Calculated properties

1. Mo2GaC MAX phase (P63/mmc): SevenNet-0 (machine-learned potential) cell volume (8 atoms) 108.3 Å³, volume per atom 13.54 Å³
2. SnO2 (P6222): PBE cell volume (9 atoms) 208.3 Å³
3. Sr3Al5P (Pmmn): r2SCAN conventional cell volume (72 atoms) 1859 Å³
4. HfMo5 (P4/mmm): vdW-DF-cx unit cell volume (Z = 1) 96.65 Å³
5. CsRb2MgI5 (Immm): r2SCAN unit cell volume 845.8 Å³, number of formula units Z 2, volume per atom 46.99 Å³
6. Hg2SeTe (P-4m2): MACE-MPA-0 (machine-learned potential) cell volume 136.2 Å³, number of formula units Z 1
7. TaMoCuPt (Pmmm): PBEsol cell volume (Z = 1) 58.97 Å³
8. Pt2GeO6 (P42/mnm): r2SCAN unit cell volume (Z = 2) 186.3 Å³
9. rock-salt lead(II) selenide: SevenNet-0 (machine-learned potential) volume of the conventional unit cell (8 atoms) 241.0 Å³, volume per atom 30.12 Å³
10. titanium(IV) nitride (R-3m): r2SCAN+SOC cell volume V (hexagonal axes, 21 atoms) 208.0 Å³
11. V5Ge3 (I4/mcm): LDA volume of the conventional unit cell 416.6 Å³, number of atoms in the cell 32
12. Ga2BN3 (Amm2): r2SCAN+rVV10 unit cell volume (Z = 4) 276.8 Å³, volume per atom 11.53 Å³